Simulation summary

Ru3Ti2Zr (P4/mmm, tetragonal) / PET-MAD-S 1.6 (machine-learned potential) / lowest zone-center optical phonon frequency (negative if imaginary) 84.60 1/cm